Computed values

## BaGd2PdO5 in P4/mbm
r²SCAN results
Weiss constant θ: -11 K

## Li2TlHgF8 in I-4m2
r²SCAN results
Weiss constant θ: -86 K

## inverse spinel nickel gallium oxide in Imma
r2SCAN+U results
Weiss constant θ: -33 K

## CaAgF6 in P-1
r²SCAN results
Weiss constant θ: -113 K

## FrTlMnCl4 in P21/m
r2SCAN+U+rVV10 results
Weiss constant θ: -4.3 K